First-principles data

IrRuBa2O6 (R-3m, No. 166) by r²SCAN -> CBM effective mass 7.10 m_e
amorphous Sb18In12Ge11Te59 by r²SCAN with HSE06's shift (remark: a learned potential made the glass; this method failed a lab check: Tauc gap, between like materials) -> calculated E_Tauc 0.641 eV
orthorhombic Ba2SiO4 (Pnma, No. 62) by r²SCAN -> hole Fröhlich mass 4.8 m_e, electron Fröhlich mass 0.72 m_e
Rh2HfEu (P4/mmm, No. 123), Eu-151 Mossbauer data by r²SCAN -> Eu Mössbauer shift δ (w.r.t. EuF3) -3.3 mm/s, quadrupole coupling eQV_zz at the Eu site -22.57 mm/s, zz component of the Eu electric-field-gradient tensor in its principal axis system -18.0 ×10²¹ V/m², electric field gradient asymmetry η at the europium nucleus 0.00
GaMoO2 (P-1) by r²SCAN -> net magnetization 0.00 μB per atom
Pt7MnSr2P3 (I-4m2, No. 119) by r²SCAN -> relative change in magnetic moment per unit volumetric strain, (dM/M)/(dV/V) 0.06, bulk modulus of elasticity 153 GPa
melt-quenched amorphous Si–As–Te–Se (8 at.% Si, 48 at.% As, 18 at.% Te and 26 at.% Se) by r²SCAN+rVV10 (remark: a learned potential made the glass; this method failed its lab check; its conductivities tend to be low) -> Allen-Feldman thermal conductivity at 100 K 0.121 W/(m K), Allen-Feldman thermal conductivity at 150 K 0.127 W/(m K), Allen-Feldman thermal conductivity at 200 K 0.129 W/(m K), Allen-Feldman thermal conductivity at 250 K 0.131 W/(m K), Allen-Feldman thermal conductivity at 400 K 0.132 W/(m K), Allen-Feldman thermal conductivity at 500 K 0.132 W/(m K)
Sc2RuZn (P4/mmm) by r²SCAN -> unscreened intraband plasma energy 5.30 eV, minimum unscreened ħω_p over polarizations 4.98 eV, lowest bulk plasmon energy 13.18 eV, solar absorptance of an opaque sample 45 %, fraction of daylight transmitted by a 10-nm-thick film 27 %, spectral width of the indefinite-permittivity range 0.00 eV
Ag2GeS3 (Cmc21, No. 36), Ge-site Sb by r²SCAN with HSE06 band edges -> no. of unpaired e⁻ (charge +1) 0.00, no. of unpaired e⁻ (charge 0) 1, no. of unpaired e⁻ (charge -1) 0.00
TiS (P63/mmc, No. 194) by r²SCAN -> Ti RMS displacement per axis at 298 K 0.071 Å, S RMS displacement per axis at 298 K 0.064 Å
CoMg2F6 (R3, No. 146), for T = 600 K by r²SCAN+U -> κL ∥ a (within one 100 nm grain) 2.6 W/(m K), lattice thermal conductivity κL of an individual 100 nm crystallite along the b axis 2.6 W/(m K), intragranular κ_lat along the c axis (grain size 100 nm) 2.5 W/(m K)
Ba7At2Cl12 (P-6) by r²SCAN+rVV10 -> E above hull 0.0 meV/atom, D_calc 4.58 g cm⁻³, E_form (SOC) -2.854 eV per atom
TaRuPd2 (P4/mmm) by r²SCAN -> L* (CIELAB colour) 84, CIELAB red-green coordinate a* -1, b* 2, chroma in the CIE L*a*b* colour space 2
AlIn2O4 (R-3m, No. 166) by r²SCAN -> V/N 12.1 Å3/atom
SnIn2Hf (I-4m2, No. 119) by PET-OMat-S (machine-learned potential) -> softest optical mode frequency at q = 0 (negative if unstable) 65.44 1/cm
Pt5Pd5Fe2 (C2/m, No. 12) by r²SCAN -> density of states at the Fermi level 0.70 per eV per atom